According to DD-r2SCANH, MoKCs2BrCl5 (#107) has a calculated band gap of 5.73 eV. According to r2SCAN+rVV10, Bi4PtPdSr2 (#38) has a C_abs/V of a small sphere in water (400–700 nm) of 21 μm²/μm³ and a C_abs/V of a small sphere in water (700–1350 nm) of 7.2 μm²/μm³. At the r2SCAN+rVV10 shifted to the HSE06 gap level, C15H12FN3O (P21) shows a direct absorption edge (α = 1 μm⁻¹) of 4.14 eV, a calculated absorption onset relative to the band gap of 0.46 eV, a direct absorption edge (α = 10 μm⁻¹) of 4.22 eV, an optical absorption coefficient for vertical transitions at a wavelength of 589 nm of 0.00 per μm and an ideal solar cell efficiency η (thickness L = 0.5 μm, direct absorption) of 0.3 %. According to r2SCAN with HSE06 band edges, an α-FeSi2 contact on Si(001), with Er segregated at the interface (remark: this method failed its lab check; 4f levels left out) has a Schottky barrier Φn of 0.46 eV and a Schottky barrier Φp of 0.66 eV.